Simulation summary

At the r²SCAN level, ScTi₄N₆ (Cmcm) shows a single-crystal elastic constant C44 of 137 GPa, a single-crystal elastic constant C55 of 136 GPa and a single-crystal elastic constant C66 of 188 GPa.
At the HSE06 level, MgSb₂Te₄ (R3̄m) shows a calculated band gap E_g of 0.56 eV.
At the r2SCAN+rVV10 level, CsNb6I11 (P6322) shows a Nb quadrupolar coupling magnitude of 75.6 MHz and a highest Nb NQR frequency of 12.4 MHz.
At the r2SCAN+rVV10 level, Ca₃ScTe₄ (Cmmm) shows a μ_0M_s of 0.011 T and a spin polarisation at the Fermi level of 14 %.
According to r2SCAN+rVV10 with HSE06 band edges, an In-on-Sb antisite defect (InSb) in Ba₂InSbSe₅ (Cmc2₁) (remark: further charges may be stable; By its imaginary polar vibration the perfect crystal would distort at 0 K, and these numbers are for the undistorted form) has a transition level ε(0/2-) measured from the VBM of 1.36 eV and a transition level ε(0/2-) measured down from the CBM of 0.12 eV.
According to r²SCAN, NiSn₂ (Cmce) has a Ni 3d partial density of states at the Fermi level per eV per Ni atom of 0.44, a Sn 5s partial density of states at the Fermi level per eV per Sn atom of 0.11 and a Sn 5p partial density of states at the Fermi level per eV per Sn atom of 0.23.
At the r²SCAN level, Ca₃Cu₂Sn₃ (Cmcm) shows a C_abs/V of a small sphere in water (400–700 nm) of 17 μm²/μm³ and a C_abs/V of a small sphere in water (700–1350 nm) of 6.4 μm²/μm³.
According to r²SCAN, CaBi2SnO8 (Cmmm) has a B/G of 2.20, a longitudinal sound velocity of 5.68 km s⁻¹, a speed of sound (transverse waves) of 3.02 km s⁻¹, a Debye sound velocity v_D of 3.38 km s⁻¹, a θ_D of 422 K and a minimum lattice thermal conductivity of 1.1 W m-1 K-1.